First-principles data

a-In2O3-ZnO-SnO2 (molar ratio 22:43.9:34.1) by r2SCAN+rVV10 (remark: a learned potential made the glass) -> harmonic specific heat at 500 K 0.459 J/g·K, harmonic specific heat at 600 K 0.472 J/g·K
monoclinic Pt2GeO6 (C2/m) by r2SCAN+rVV10 -> vibrational contribution to the free energy at 50 K 79 meV per atom, vibrational contribution to the free energy at 100 K 78 meV per atom, vibrational contribution to the free energy at 200 K 71 meV per atom, vibrational contribution to the free energy at 298 K 59 meV per atom, vibrational contribution to the free energy at 600 K -14 meV per atom, vibrational contribution to the free energy at 1000 K -163 meV per atom
tetragonal Ca4NTe2 (I4/mmm) by r2SCAN+rVV10 -> 450 nm reflectance 20 %, 550 nm reflectance 12 %, 633 nm reflectance 8 %, 650 nm reflectance 8 %
tetragonal Ba7Sb3O2 (I4/mmm) by r2SCAN+rVV10 -> L* value 62, redness (a*) -4, CIE 1976 b* coordinate -2, colour coordinate C* (CIELAB) 5